{"formula": "Bi1 Se4 Tl2 Y1", "sg": "P2/m", "xc": "r²SCAN+rVV10", "valence-band separation E_v1 − E_v2 [eV]": 1.06}
{"formula": "Ag2AuF8", "sg": "C2/m", "xc": "r2SCAN meta-GGA", "unscreened intraband plasma energy [eV]": 2.09, "minimum principal-axis bare plasma energy ħω_p,min [eV]": 0.91, "lowest plasmon frequency [eV]": 3.05, "width of the transparent window on the high-energy side of the plasmon [eV]": 2.12, "quasi-static Q_LSPR (−ε_1/ε_2) at 633 nm": 0.29, "solar absorptance at zero transmittance [%]": 56}